{"compound": "Ti3GaO", "space_group": "Cmcm", "method": "DFT (r2SCAN)", "total magnetic moment per formula unit [μB]": 0.00}
{"compound": "Rh6Pt26C", "space_group": "Pm-3m", "method": "DFT (r2SCAN)", "total magnetic moment per formula unit [μB]": 13.33}
{"compound": "Tl3Zn2F7", "space_group": "R3m", "method": "DFT (r2SCAN)", "total magnetic moment per formula unit [μB]": 0.00}
{"compound": "Ag2PtBr6", "space_group": "I4/m", "method": "r²SCAN+rVV10", "total magnetic moment per formula unit [μB]": 0.00}
{"compound": "Nb5Al", "space_group": "Cmmm", "method": "DFT (r2SCAN)", "total magnetic moment per formula unit [μB]": 0.00}
{"compound": "FeAu2F8", "space_group": "P21/c", "method": "r²SCAN+U", "total magnetic moment per formula unit [μB]": 4.00}
{"compound": "Ba2AgO3", "space_group": "Immm", "method": "DFT (r2SCAN)", "total magnetic moment per formula unit [μB]": 0.00}
{"compound": "Na4ZrSe4", "space_group": "P42/nmc", "method": "r²SCAN+rVV10", "total magnetic moment per formula unit [μB]": 0.00}
{"compound": "TiVCo2SnBi", "space_group": "P-4m2", "method": "DFT (r2SCAN)", "total magnetic moment per formula unit [μB]": 0.00}
{"compound": "LiSc3Ru2", "space_group": "P4/mmm", "method": "DFT (r2SCAN)", "total magnetic moment per formula unit [μB]": 0.00}
{"compound": "Rb3TlF6", "space_group": "I4/mmm", "method": "DFT (r2SCAN)", "total magnetic moment per formula unit [μB]": 0.00}
{"compound": "TaPtBe", "space_group": "Pnma", "method": "DFT (r2SCAN)", "total magnetic moment per formula unit [μB]": 0.00}
{"compound": "CsRb2InF6", "space_group": "C2/c", "method": "DFT (r2SCAN)", "total magnetic moment per formula unit [μB]": 0.00}
{"compound": "PrNiGe", "space_group": "P63/mmc", "method": "DFT (PBE)", "remark": "4f moments left out", "total magnetic moment per formula unit [μB]": 0.00}
{"compound": "1T-ZrSe2", "space_group": "P-3m1", "method": "r²SCAN+rVV10", "total magnetic moment per formula unit [μB]": 0.00}
{"compound": "AlCoRhNi", "space_group": "Pmmm", "method": "DFT (PBEsol)", "remark": "another spin order may be lower", "total magnetic moment per formula unit [μB]": 2.03}
{"compound": "Sc2WAl3", "space_group": "P4332", "method": "DFT (r2SCAN)", "total magnetic moment per formula unit [μB]": 0.00}
{"compound": "CsSbI4", "space_group": "Cmcm", "method": "DFT (r2SCAN)", "total magnetic moment per formula unit [μB]": 0.00}
{"compound": "La2GeTe", "space_group": "R-3m", "method": "DFT (r2SCAN)", "total magnetic moment per formula unit [μB]": 0.00}
{"compound": "Rb2BaMo2O8", "space_group": "R-3m", "method": "r²SCAN+rVV10", "total magnetic moment per formula unit [μB]": 0.00}
{"compound": "USAs", "space_group": "P4/nmm", "method": "mBEEF", "total magnetic moment per formula unit [μB]": 2.67}
{"compound": "Fe3TlTe3", "space_group": "P63/m", "method": "DFT (LDA)", "total magnetic moment per formula unit [μB]": 6.06}
{"compound": "TiW2Mo2C5", "space_group": "P3m1", "method": "hybrid DFT (HSE06)", "remark": "another spin order may be lower", "total magnetic moment per formula unit [μB]": 0.55}
{"compound": "monoclinic LiMnO2", "space_group": "C2/m", "method": "DFT (r2SCAN)", "total magnetic moment per formula unit [μB]": 0.00}